PBEsol+SOC predicts that ReCoGe (P-62m, No. 189) has a total magnetic moment of 0.43 μB/formula unit.

B3LYP gives Cd15SnSe16 (Im-3m, No. 229) a total magnetic moment of 0.00 μB/formula unit.

r2SCAN meta-GGA gives Ca2Al3Zr14N19 (P3m1, No. 156) a total magnetic moment of 0.00 μB/formula unit.

r2SCAN+rVV10 gives Ni2SbP (P-3m1, No. 164) a total magnetic moment of 0.00 μB/formula unit.